- NaLiPbSe2 (C2/m): r2SCAN+rVV10 shifted to the HSE06 gap index of refraction for b-polarized light (589 nm) 2.75, RI at 589 nm (vibration direction 46° from a) 2.95, 589 nm refractive index for polarization 38° off the c-axis 3.00